Simulation summary

[r2SCAN+U] Co3MnF12 [P-1]: magnetization M = 0.38 μB/atom
[HSE06+D3] ordered Hg0.8Cd0.2O [No. 5]: magnetization M = 0.00 μB/atom
[DFT (LDA)] TiVO4 [Cmmm], (010) surface, 13.2 Å film: magnetization M = 0.17 μB/atom
[DFT (PBE)] Ba3YB3N6 [R-3m]: magnetization M = 0.00 μB/atom
[DFT (PBE)] Nb3PdH3 [No. 123]: magnetization M = 0.00 μB/atom
[r2SCAN+U] Ca2FeTaO6 [No. 14]: magnetization M = 0.00 μB/atom
[DFT (r2SCAN)] VO(AsO4) [Cc]: magnetization M = 0.00 μB/atom
[DFT (r2SCAN)] Li2SiF6 [P312]: magnetization M = 0.00 μB/atom
[DFT (r2SCAN)] MgS [P42/mnm]: magnetization M = 0.00 μB/atom
[DFT (PBE)] Li2CdSnS4 [No. 31]: magnetization M = 0.00 μB/atom
[DFT (r2SCAN)] HgCd2O3 [C2]: magnetization M = 0.00 μB/atom
[DFT (PBE)] LaRhTe [No. 216]: magnetization M = 0.00 μB/atom
[r2SCAN+rVV10] ScHf3N5 [No. 8]: magnetization M = 0.00 μB/atom
[r2SCAN+U] infinite-layer SrFeO2: magnetization M = 0.00 μB/atom
[r2SCAN+U] Na7Fe6O13 [No. 148] (remark: the magnetic order is undecided): magnetization M = 0.04 μB/atom
[DFT (r2SCAN)] CuAlF5 [No. 51]: magnetization M = 0.00 μB/atom